Calculated properties

Tl₂TiS₃ in C2/c | r2SCAN+rVV10 | magnetization M: 0.00 μ_B/atom
ilmenite-type ZnMnO₃ | r2SCAN+U | magnetization M: 0.60 μ_B/atom